Computed values

orthorhombic BaYCuTe₃ (space group Cmcm)
functional: r²SCAN+rVV10
crystal density: 6.03 g/cm³
energy relative to the most stable decomposition products: -35 meV per atom
atomisation energy per atom: 4.52 eV/atom

tetragonal LaMn₂Al₂B (space group P4/mmm)
functional: r²SCAN
largest atom-resolved magnetic moment: 2.74 μ_B
magnetic polarization J: 0.00 T
modulus of the electron spin polarization P(E_F): 0.00 %
energy advantage of parallel spin alignment over the best alternative arrangement: -13 meV per magnetic atom

rhombohedral Li₂BaCd₂Ge₂ (space group R-3m)
functional: HSE06 with spin–orbit coupling
thermopower of the undoped material at 300 K assuming DOS-proportional scattering: -23 uV/K
thermopower of the undoped material at 900 K assuming DOS-proportional scattering: -16 uV/K

AgAuZn3 (space group Cmcm)
functional: r²SCAN
unscreened intraband plasma energy: 6.21 eV
smallest eigenvalue of the unscreened plasma frequency tensor: 5.56 eV
lowest-energy plasmon: 8.47 eV
−Re(ε)/Im(ε) at a wavelength of 633 nm: 0.92
solar-weighted absorptance of an optically thick sample: 24 %
visible transmittance T_vis at a film thickness of 10 nm: 19 %